Calculated properties

Task: estimate the r2SCAN+rVV10 result for AgPbI3 in Cmc21.
Answer: formation energy -0.52 eV/atom

Task: estimate the r2SCAN result for MnPd4In3 in P4/mmm.
Answer: colour CIELAB (L*) 72, colour CIELAB (a*) 5, colour CIELAB (b*) -3 and colour CIELAB (C*) 6

Task: estimate the r2SCAN+rVV10 result for triclinic C13H9BrO in P-1.
Answer: electrons per atom (filled shells, C 2p) 2.8, band centre from the valence band top (filled shells, C 2p) -4.33 eV, electrons per atom (filled shells, H 1s) 0.7, band centre from the valence band top (filled shells, H 1s) -5.35 eV, electrons per atom (filled shells, O 2p) 4.6 and band centre from the valence band top (filled shells, O 2p) -2.76 eV

Task: estimate the r2SCAN result for monoclinic V-Ni-Ga compound VNi4Ga in C2/m.
Answer: magnetic moment 0.00 μB/atom

Task: estimate the r2SCAN result for FeCoB in P4/mbm.
Answer: volume 8.9 Å³/atom

Task: estimate the r2SCAN shifted to the HSE06 gap result for ScSi4B18C in C2/m.
Answer: refractive index at long wavelengths 3.17, electronic permittivity 10.1, refractive index at 589 nm 3.76, birefringence at long wavelengths 0.131, birefringence at 589 nm 0.147 and onset of direct absorption at 1 per μm 1.92 eV

Q: What does r2SCAN give for tetragonal La-Pt-Zn-Ga compound LaPt2ZnGa in I-4m2?
A: The mean Bader charge (La) is 1.70 e, the mean Bader charge (Pt) is -1.30 e, the mean Bader charge (Zn) is 0.40 e and the mean Bader charge (Ga) is 0.50 e.

Task: estimate the r2SCAN with HSE06 band edges result for C on the O site (CO) in cubic MgO2 (magnesium oxide) in Pa-3.
Answer: emission width at 300 K (electron capture at charge -1) 0.88 eV

Task: estimate the r2SCAN result for monoclinic Ga2Al3O8 (gallium aluminum oxide) in C2/m.
Answer: rms displacement along one axis at 298 K (Ga) 0.063 Å, rms displacement along one axis at 298 K (Al) 0.063 Å and rms displacement along one axis at 298 K (O) 0.069 Å

Q: What does r2SCAN give for tetragonal V-Ni-Al compound VNi2Al3 in P4/mmm?
A: The mean Bader charge (V) is 0.22 e, the mean Bader charge (Ni) is -2.02 e and the mean Bader charge (Al) is 1.28 e.

Task: estimate the r2SCAN result for tetragonal LuYV2O8 (lutetium yttrium vanadium oxide) in I-4m2.
Answer: electron density of states mass 1.2 m_e, effective density of conduction states at 300 K 3.4e+19 per cm³, distance to the next conduction band 0.55 eV, hole mass 4.7 m_e, hole density of states mass 6.4 m_e and effective density of valence states at 300 K 4.1e+20 per cm³

Task: estimate the r2SCAN result for tetragonal LaNiRuP2 (lanthanum nickel ruthenium phosphide) in I-4m2.
Answer: interband ε2 (3 eV) 12 and interband ε2 (5 eV) 9.3

Task: estimate the r2SCAN+rVV10 result for Fm-3m NbC(100) on P63/mmc Ti2AlC(0001).
Answer: work of separation 4.05 J/m², shortest distance across 2.23 Å and contact potential -1.13 eV

Task: estimate the r2SCAN result for orthorhombic Tb2S3 (terbium sulfide) in Pnma.
Answer: electron Frohlich coupling 1.02, electron polaron binding 37 meV, electron polaron mass 0.45 m_e and mean longitudinal polar phonon 35 meV

Task: estimate the r2SCAN result for monoclinic ZnWO4 (zinc tungsten oxide) in P21/c.
Answer: electron effective mass 0.55 m_e

Task: estimate the r2SCAN result for a neutral Mn-on-Pt antisite in MnIrPt2 in P4/mmm (32-atom cell).
Answer: mean outward shift of the defect site's first shell of neighbours -0.019 Å and largest shift of a host atom 0.055 Å